## Mg3Rh3Ga (space group Cmmm)
r²SCAN results
reflectivity at 450 nm: 49 %
reflectivity at 550 nm: 52 %
reflectivity at 633 nm: 54 %
reflectivity at 650 nm: 54 %